According to r2SCAN+rVV10 with HSE06 band edges, the 2D heterostructure GeI2/WTeSe has an electron barrier from the lower sheet into the upper of 0.300 eV. According to r2SCAN+rVV10 with HSE06 band edges, the 2D heterostructure MoTeSe/InSe has an electron barrier from the lower sheet into the upper of -0.126 eV. At the r2SCAN+rVV10 with HSE06 band edges level, the 2D heterostructure GaS/TiNBr shows an electron barrier from the lower sheet into the upper of 1.84 eV. At the r2SCAN+rVV10 with HSE06 band edges level, the 2D heterostructure WS2/In2Se3-tet shows an electron barrier from the lower sheet into the upper of 0.169 eV.